First-principles data

- HfMnFe4 [F-43m, cubic]: r²SCAN density 9.45 g/cm³, energy above competing phases 1 meV/atom, cohesive energy 4.84 eV/atom, states at Fermi level 0.61 per eV per atom
- Cu4AlSi [Amm2, orthorhombic]: r²SCAN density 7.12 g/cm³, energy above competing phases 40 meV/atom, cohesive energy 4.09 eV/atom, states at Fermi level 0.15 per eV per atom
- BaSr3O4 [Pm-3m], -2% biaxial strain in the (001) plane: HSE density 5.429 g/cm³, mean distance to the nearest neighbour 2.579 Å, shortest distance from Sr to its first shell of neighbours 2.579 Å, longest distance from Sr to its first shell of neighbours 2.668 Å, strain normal to the (001) plane 1.373 %
- Sr6La2Bi3Sb3 [C2, monoclinic]: r²SCAN density 5.92 g/cm³, energy above competing phases 2 meV/atom, cohesive energy 3.64 eV/atom
- ZrMoSi6 [P4/mmm]: r²SCAN density 5.038 g/cm³, mean distance to the nearest neighbour 2.653 Å, lattice constant a 3.752 Å, lattice constant c 8.326 Å, mean distance from the Si site to its 12 nearest neighbours 2.754 Å
- CaNi3Al2 [P6/mmm, hexagonal]: r²SCAN+rVV10 density 5.06 g/cm³, energy above competing phases 16 meV/atom, cohesive energy 4.54 eV/atom, states at Fermi level 0.41 per eV per atom
- ordered GeS0.5Te1.5 [P-3m1, trigonal]: rev-vdW-DF2 density 6.088 g/cm³, mean distance to the nearest neighbour 2.764 Å, lattice constant a 8.025 Å, lattice constant c 5.479 Å, mean distance from the Ge site to its 6 nearest neighbours 2.818 Å
- α-UO3 [P-3m1]: r²SCAN+rVV10 density 9.37 g/cm³, energy above competing phases 39 meV/atom, cohesive energy 6.84 eV/atom [expt.: density = 8.34 g/cm³ (α, hexagonal, X-ray)]
- amorphous Ba40Al35Hf25 oxide: r²SCAN+rVV10 (remark: a learned potential made the glass) density 5.503 g/cm³, Young's modulus 70.263 GPa, mean coordination of the cations 5.629, mean bond length 2.351 Å, formation energy -3.360 eV/atom
- ZrCrAs [Pnma, orthorhombic]: r²SCAN density 7.17 g/cm³, cohesive energy 4.82 eV/atom, states at Fermi level 0.27 per eV per atom
- Y4PtS2 [R-3m, rhombohedral]: r²SCAN+rVV10 density 6.06 g/cm³, energy above competing phases 141 meV/atom, cohesive energy 5.84 eV/atom, states at Fermi level 0.61 per eV per atom
- RaCu2O3 [Cmmm, orthorhombic]: r²SCAN+U density 7.00 g/cm³, energy above competing phases 14 meV/atom
- Zr0.49Si0.35Hf0.16Ox glass: r²SCAN+rVV10 (remark: a learned potential made the glass) density 5.01 g/cm³
- silicon tantalum yttrium oxynitride glass (Si0.72Ta0.14Y0.14O1.405N0.396): a learned potential density 3.686 g/cm³, number density 72.276 atoms/nm³, mean coordination of the cations 4.476
- Sb0.4Se0.33Te0.27 glass: r²SCAN+rVV10 (remark: a learned potential made the glass) density 5.515 g/cm³, Young's modulus 19.730 GPa, mean coordination 2.603, mean bond length 2.757 Å, formation energy -0.106 eV/atom
- non-crystalline Fe0.83B0.1Si0.07: r²SCAN (remark: a learned potential made the glass) density 7.27 g/cm³